First-principles data

* Pd2AgZn3 [P4/mmm]: DFT-r2SCAN average interband ε₂ between 800 and 2500 nm 24
* DyHoNBr3 [C2/m]: r2SCAN+rVV10 (remark: 4f levels left out) E_hull 4 meV/atom, calculated density 6.41 g cm⁻³
* CsKLi2Te2 [P4mm]: TASK hole effective mass (harmonic mean over directions) 0.897 m₀
* Si7C [P-43m], p-type conduction: HSE06+SOC Seebeck coefficient at 900 K and a carrier concentration of 1e+18 cm⁻³ 41 μV K⁻¹, Seebeck coefficient at 900 K and a carrier concentration of 1e+19 cm⁻³ 147 μV K⁻¹, Seebeck coefficient at 900 K and a carrier concentration of 1e+20 cm⁻³ 256 μV K⁻¹, Seebeck coefficient at 900 K and a carrier concentration of 1e+21 cm⁻³ 114 μV K⁻¹
* Zr6CoPt2 [Amm2]: DFT-r2SCAN average QTAIM charge of Zr 1.11 e, average QTAIM charge of Co -2.04 e, average QTAIM charge of Pt -2.30 e
* TlPb2InF8 [P2/m]: DFT-r2SCAN electron effective mass 0.97 m₀
* LiAlGeSe4 [I-4]: r2SCAN+rVV10 calculated density 4.13 g cm⁻³, formation energy ΔE_cp relative to the most competing phases 11 meV/atom, cohesive energy per atom 3.72 eV per atom
* tau-boride Ta2Ni21B6, dilute Si dopant: DFT-r2SCAN (remark: it replaces Ta; with a chemical potential of -1.81 eV for the replaced atom) heat of solution ΔH_sol from the pure element -1.53 eV
* YCoSn [C2/m]: DFT-r2SCAN number of 4d electrons per yttrium atom in filled states 2.1, mean energy of the filled yttrium 4d states measured from the Fermi level -2.34 eV, number of 3d electrons per cobalt atom in filled states 8.0, mean energy of the filled cobalt 3d states measured from the Fermi level -1.60 eV, number of 5s electrons per tin atom in filled states 1.4, mean energy of the filled tin 5s states measured from the Fermi level -8.06 eV
* TiMo4Al [C2/m], uniaxial strain ε = +1.5% along [001]: PET-OMat-S (machine-learned potential) volume 15.8 A^3/atom
* C8H7CuO2S [Pc]: r2SCAN+rVV10 absolute value of eQV_zz/h at the sulfur nucleus 26.7 MHz, highest ν_NQR(S) 13.5 MHz
* Mg14NiCrO16 [Pmmm]: r2SCAN+U compression modulus 168 GPa
* GaSiSe3 [P-31m]: r2SCAN+rVV10 number of 4s electrons per gallium atom in filled states 1.1, band center ε_4s − E_VBM of occupied Ga states -6.41 eV, number of 4p electrons per gallium atom in filled states 1.7, number of 3p electrons per silicon atom in filled states 2.4, number of 4p electrons per selenium atom in filled states 4.4, band center ε_4p − E_VBM of occupied Se states -2.54 eV
* La5Se5S [C2/m]: r2SCAN+rVV10 small-sphere absorption in water over the 400–700 nm range 8.7 μm²/μm³, small-sphere absorption in water over the 700–1350 nm range 25 μm²/μm³
* Na4SrSi2Te6 [C2]: r2SCAN+rVV10 V_zz(Sr) -0.48 ×10²¹ V/m², EFG asymmetry parameter η at the Sr site 0.64, absolute value of eQV_zz/h at the strontium nucleus 3.56 MHz, highest ν_NQR(Sr) 0.573 MHz, V_zz(Si) -2.66 ×10²¹ V/m², EFG asymmetry parameter η at the Si site 0.09
* La2YPd2AgIn3 [Amm2]: DFT-r2SCAN spectral width of the indefinite-permittivity range 0.00 eV, average interband ε₂ between 800 and 2500 nm 31
* GaAlN2 [I-42d], Mg atom occupying a Ga lattice site: r2SCAN with HSE06 band edges (remark: further charges may be stable) acceptor ionization energy (0/−1) 0.83 eV, transition level ε(0/−1) measured down from the CBM 3.40 eV
* Na2FeSnO4 [P2/m]: r2SCAN+U separation of the two highest valence bands in the VBM spin channel 0.47 eV
* CaAg2In5 [Immm]: DFT-r2SCAN stiffness coefficient c44 14.3 GPa, stiffness coefficient c55 17.8 GPa, stiffness coefficient c66 18.9 GPa
* Ag3PO4 [P-43n]: DFT-r2SCAN largest electronic linear electro-optic coefficient r^el 2.38 pm/V, refractive index 2.026 [experiment: refractive index 1.975 (cubic H2_1, at 589 nm)]
* Pb7SSe5Te [Cm], neutral Se-site vacancy (site 1 of 5), 42-atom cell, chemical potentials of the pure elements: PET-OMat-S (machine-learned potential) formation energy 2.04 eV
* LaCo2SiC [Cmcm]: DFT-r2SCAN number of 5d electrons per lanthanum atom in filled states 2.3, number of 4f electrons per lanthanum atom in filled states 0.2, mean energy of the filled lanthanum 4f states measured from the Fermi level -2.38 eV, number of 3d electrons per cobalt atom in filled states 7.8, mean energy of the filled cobalt 3d states measured from the Fermi level -2.15 eV, number of 3p electrons per silicon atom in filled states 3.0
* LaCoH6 [R-3m]: DFT-r2SCAN G_VRH 48.91 GPa, VRH-averaged elastic modulus E 120.6 GPa, elastic stiffness c11 160.5 GPa, elastic stiffness c12 42.16 GPa, elastic stiffness c13 38.91 GPa, elastic stiffness c33 122.7 GPa
* AgScSe2 [P212121]: DFT-r2SCAN fixed-lattice dE_CBM/dT at room temperature -0.17 meV/K, zero-point renormalization of the conduction band minimum at fixed lattice parameters -48 meV, electron–phonon renormalisation of the conduction band minimum at room temperature with fixed lattice parameters -78 meV
* BaTiO3 [Amm2]: mTASK electron effective mass 0.87 m₀ [experiment: BaTiO3 (P4mm): electron mass 6.5 m_e (n-type)]
* As2Se3 (arsenic triselenide) [P-3m1]: r2SCAN+rVV10 E_hull 39 meV/atom, cohesive energy per atom 2.94 eV per atom, calculated density 5.50 g cm⁻³ [experiment: As2Se3 (amorphous, glass): density 4.69 g/cm³; As2Se3 (phase not stated): cohesive energy 2.93 eV per atom (heats of formation)]
* Cs6AgCl5 [C2/m]: DFT-HSE06 calculated band gap E_g 3.18 eV
* TiV5Sn2 [P-4m2]: DFT-r2SCAN titanium site moment -0.43 μB
* CaHI (calcium hydride iodide) [P4/nmm]: r2SCAN+rVV10 effective hole mass parallel to the ab plane 2.2 m₀, hole effective mass along the c axis 0.32 m₀
* LiAu(IO3)4 [P-1]: r2SCAN+rVV10 shifted to the HSE06 gap 589 nm refractive index along an indicatrix axis inclined at 22° to a 2.06, refractive index along the c axis at 589 nm 2.22, RI at 589 nm (vibration direction 27° from b) 2.32
* EuAg4Sb2 [R-3m]: DFT-r2SCAN compression modulus 60 GPa
* Mg2Ru5GeSi2 [P4/mbm]: DFT-r2SCAN formation enthalpy -0.38 eV per atom